## Na2Te2O7 in Imma, #74
r2SCAN+rVV10 results
max. Brillouin FOM (n⁷p²/ρv): 92.0 10⁻⁹ m² s/kg
pressure coefficient of the mean refractive index: -3.79 10⁻³ per GPa
maximum stress-optic coefficient: 4.92 per TPa
highest AO figure of merit for longitudinal acoustic waves: 3.13 10⁻¹⁵ s³/kg

## PbCa2Br6 in P-31m, #162
r2SCAN+rVV10 results
max. Brillouin FOM (n⁷p²/ρv): 472 10⁻⁹ m² s/kg
pressure coefficient of the mean refractive index: 19.41 10⁻³ per GPa
maximum stress-optic coefficient: 35.8 per TPa
highest AO figure of merit for longitudinal acoustic waves: 26.72 10⁻¹⁵ s³/kg

## TiCs2OF4 in Pna2_1, #33
r2SCAN+rVV10 results
max. Brillouin FOM (n⁷p²/ρv): 121.3 10⁻⁹ m² s/kg
pressure coefficient of the mean refractive index: 16.89 10⁻³ per GPa
maximum stress-optic coefficient: 3.4 per TPa
highest AO figure of merit for longitudinal acoustic waves: 8.78 10⁻¹⁵ s³/kg

## Na2CdTiS4 in I-4
r2SCAN+rVV10 results
max. Brillouin FOM (n⁷p²/ρv): 639.3 10⁻⁹ m² s/kg
pressure coefficient of the mean refractive index: 20.51 10⁻³ per GPa
maximum stress-optic coefficient: 121.6 per TPa
highest AO figure of merit for longitudinal acoustic waves: 26.35 10⁻¹⁵ s³/kg